MnO₂ (Pbca) by r²SCAN, quasi-harmonic to first order, at constant pressure, with the electrons' part, if any → heat capacity at constant pressure at 300 K by r2SCAN 52.5 J/(mol K) [measured: MnO2 (phase not stated): heat capacity = 52.78 J/(mol K) (273 K)]
In₂CuSm (Cmcm) by r²SCAN, quasi-harmonic to first order, at constant pressure, with the electrons' part, if any → heat capacity at constant pressure at 300 K by r2SCAN 101.2 J/(mol K)
NaLa2TaO6 (P21/c) by r²SCAN, quasi-harmonic to first order, at constant pressure, with the electrons' part, if any → heat capacity at constant pressure at 300 K by r2SCAN 207 J/(mol K)
IrSb₂ (P2₁/c) by r²SCAN+rVV10, quasi-harmonic to first order, at constant pressure, with the electrons' part, if any → heat capacity at constant pressure at 300 K by r2SCAN 71.7 J/(mol K)